DFT results

tetragonal Cu$_3$Zr$_4$(107) slab (I4/mmm)
functional: r²SCAN
E$_{surf}$: 1.69 J m⁻²

BeSnP2 (I-42d), (110) surface
functional: r²SCAN
E$_{surf}$: 1.00 J m⁻²

Au2SnSb (R-3m), (11-20) surface, 8.1 Å film
functional: PET-OMAD-S (machine-learned potential)
E$_{surf}$: 0.55 J m⁻²

tetragonal Ba$_2$Bi$_2$SY$_2$(100) slab (I4/mmm), 7.7 Å film
functional: rev-vdW-DF2
remark: doubtful: it includes the strain energy of another functional's geometry
E$_{surf}$: 0.67 J m⁻²

tetragonal Pd$_2$PuSi$_2$(112) slab (I4/mmm)
functional: r²SCAN
E$_{surf}$: 1.38 J m⁻²

rhombohedral Ca$_2$Cu$_3$Mg$_2$Zn$_{12}$(11$\bar{2}$3) slab (R$\bar{3}$m)
functional: r²SCAN
E$_{surf}$: 1.11 J m⁻²

hexagonal BCo$_4$U(10$\bar{1}$2) slab (P6/mmm), terminated by Co over CoB
functional: r²SCAN
E$_{surf}$: 2.33 J m⁻²

trigonal As$_2$O$_7$Tl$_4$(20$\bar{2}$1) slab (P$\bar{3}$m1)
functional: r²SCAN+rVV10
E$_{surf}$: 0.42 J m⁻²

tetragonal Ga$_2$Ni$_5$Sb(100) slab (I4/mmm), 9.3 Å film
functional: HSE
remark: doubtful: it includes the strain energy of another functional's geometry
E$_{surf}$: 1.47 J m⁻²

monoclinic Cl$_7$KMo$_2$O$_2$(110) slab (C2/c), terminated by O (out of OCl) over Cl (out of OCl) and Mo
functional: r²SCAN+U+rVV10
E$_{surf}$: 0.12 J m⁻²

Dy2Hg3 (P21/m), (10-2) surface
functional: r²SCAN
E$_{surf}$: 0.97 J m⁻²

trigonal GeO$_6$SrW(0001) slab (P312), terminated by a half layer of Sr over 3 O
functional: r²SCAN
E$_{surf}$: 0.91 J m⁻²

tetragonal AlFe$_2$Ge$_2$(102) slab (P$\bar{4}$c2)
functional: r²SCAN
E$_{surf}$: 1.03 J m⁻²

FeGa2Al (P-421m), (112) surface, no spin
functional: r²SCAN
remark: may be polar
E$_{surf}$: 1.72 J m⁻²

yavapaiite-type BaGeO$_8$P$_2$(100) slab (C2/m)
functional: r²SCAN
E$_{surf}$: 0.91 J m⁻²

Fe3Al13 (R3c), (0001) surface, no spin
functional: r²SCAN
E$_{surf}$: 1.53 J m⁻²

Sc2Nb (C2/m), (100) surface, ending in ScNb over Sc
functional: r²SCAN
E$_{surf}$: 1.76 J m⁻²

trigonal strontium nickel niobate(01$\bar{1}$2) slab (P$\bar{3}$m1), terminated by a half layer of O over SrNbO
functional: r²SCAN+U
E$_{surf}$: 1.06 J m⁻²

orthorhombic CuPSe(111) slab (Pnma)
functional: r²SCAN
E$_{surf}$: 0.45 J m⁻²

Cs2SrCdI6 (P21/c), (010) surface, another cut
functional: r²SCAN+rVV10
E$_{surf}$: 0.30 J m⁻²

FeSi3 (P21/m), (10-1) surface, no spin
functional: r²SCAN
E$_{surf}$: 1.59 J m⁻²

tetragonal Cr$_4$V$_5$(110) slab (I4/mmm), 12.3 Å film
functional: r²SCAN
E$_{surf}$: 3.01 J m⁻²

tetragonal AsLi$_5$Pd$_2$(113) slab (P4/mmm)
functional: r²SCAN
E$_{surf}$: 0.74 J m⁻²

orthorhombic AgBa$_2$Sr(010) slab (Pnma), 16.6 Å film
functional: MS-PBEl
remark: doubtful: it includes the strain energy of another functional's geometry
E$_{surf}$: 0.34 J m⁻²

monoclinic Cd$_{31}$S$_8$Se$_{24}$Sn(121) slab (Cm)
functional: r²SCAN
E$_{surf}$: 0.47 J m⁻²

orthorhombic HfMoTc(121) slab (Imma)
functional: r²SCAN
E$_{surf}$: 2.77 J m⁻²

rhombohedral Nb$_5$Ta$_2$(0001) slab (R$\bar{3}$m), 13.3 Å film
functional: r²SCAN+SOC
E$_{surf}$: 2.89 J m⁻²

tetragonal Cu$_8$Ni$_4$Y(100) slab (I4/mmm), no spin
functional: r²SCAN
E$_{surf}$: 1.76 J m⁻²

ScInAl2N4 (C2/m), (010) surface, 7.6 Å film
functional: PET-OMat-S (machine-learned potential)
E$_{surf}$: 2.12 J m⁻²

CsCu2F6 (I41/amd), (112) surface
functional: r²SCAN+rVV10
remark: perhaps lowered by a distortion
E$_{surf}$: 0.61 J m⁻²

alpha-scandium(10$\bar{1}$1) slab
functional: r²SCAN
E$_{surf}$: 1.27 J m⁻²

SrLa2O4 (Fd-3m), (111) surface
functional: r²SCAN
E$_{surf}$: 1.04 J m⁻²